* cubic TiSrO3: DFT (PBEsol) cell volume V 58.79 Å³, number of atoms in the cell 5
* Ag2CuIn intermetallic (Pmmm, no. 47): HSE06 hybrid DFT cell volume (4 atoms) 69.15 Å³
* Fe2Cs2O3Cl2 (R32, no. 155): DFT (PBE) unit cell volume (hexagonal axes, Z = 3) 775.2 Å³, volume per atom 28.71 Å³
* MgHfN2 (Pnma): DFT (PBEsol) unit cell volume (16 atoms) 206.4 Å³
* ordered Si0.5Sn0.5 (R-3m, no. 166): SevenNet-l3i5 (machine-learned potential) conventional cell volume (hexagonal axes) 325.7 Å³, number of atoms in the cell 12
* Cd2Pt3Si (R-3m): r2SCAN meta-GGA unit cell volume (hexagonal axes, 18 atoms) 300.7 Å³, volume per atom 16.71 Å³
* MgZnF4 (I41md): DFT (PBEsol) volume of the unit cell 270.8 Å³, number of atoms in the cell 24
* rubidium potassium cadmium phosphide RbKCd2P2 (P-3m1, no. 164): HSE06 hybrid DFT volume of the conventional unit cell 175.9 Å³, number of formula units Z 1